First-principles data

Task: estimate the r2SCAN+rVV10 result for the tetragonal BiLaOS₂(001) surface (space group P4/nmm, No. 129).
Answer: surface formation energy 0.29 J/m^2

Task: estimate the r2SCAN+rVV10 result for the tetragonal InHf(110) surface (space group P4/mmm, No. 123).
Answer: surface formation energy 1.61 J/m^2

Task: estimate the r2SCAN result for the triclinic MoB₂O₆(001) surface (space group P1, No. 1).
Answer: surface formation energy 0.46 J/m^2

Task: estimate the r2SCAN result for the monoclinic Zr₂GeO₆(001) surface (space group C2/c, No. 15).
Answer: surface formation energy 1.12 J/m^2